DFT results

Within r2SCAN meta-GGA, ordered Mg0.6Zn0.4O in C2/m, monoclinic is found to have a magnetic moment of 0.00 Bohr magnetons per atom.
Within PBEsol+DMFT, Co4Fe5Ni in P4/m, tetragonal (under +4.5% shear between [100] and [001]) is found to have a calculated VBM–CBM gap of 0.00 eV.
Within HSE06 hybrid DFT, selenium substituted for germanium or silicon at the interface of Si0.75Ge0.25 grown on Si(110) (1.19×10¹⁴ cm⁻²) (remark: the alloy is an ordered stand-in) is found to have a relative energy when substituting for Si in the bulk-like region of Si (main interface site = 0) of 0.06 eV, a relative energy when substituting for Ge in the first Si0.75Ge0.25 atomic layer (main interface site = 0) of 0.00 eV, a relative energy (Ge site in the 2nd atomic layer of Si0.75Ge0.25 vs. main interface site) of 0.00 eV and an energy at the Ge site in bulk Si0.75Ge0.25 relative to the main interface site of -0.02 eV.
Within r2SCAN meta-GGA, Au6Ge3Sr2 in P-62m, hexagonal is found to have an enthalpy of formation of -0.48 eV atom⁻¹.
Hf(10-10) (P6_3/mmc) on ScAlN2(010) (Pmc2_1) [wurtzite (10-10)] was studied in r2SCAN+rVV10 with HSE06 band edges (remark: this method failed a lab check: a barrier's change between two metals on one substrate), where its n-SBH equals 1.65 eV and its p-SBH equals 2.56 eV.
Within r2SCAN+D3(BJ), GaPdZr in Cm, monoclinic is found to have a density of states N(E) averaged over approximately EF ± 0.4 eV of 0.624 states/eV per atom.
Pt6Y5 in Cmmm, orthorhombic was studied in r2SCAN meta-GGA, where its enthalpy of formation equals -1.27 eV atom⁻¹.
Na2CdIrCl8 in P2/m was studied in r2SCAN+rVV10 shifted to the HSE06 gap, where its calculated absorption onset relative to the band gap equals 0.09 eV, its photon energy at which the direct absorption coefficient reaches 10 μm⁻¹ equals 1.88 eV, its absorption coefficient at 589 nm from direct transitions equals 6.3 per μm and its maximum theoretical PV efficiency for a 0.5-micrometer-thick absorber (direct absorption only) equals 30.0 %.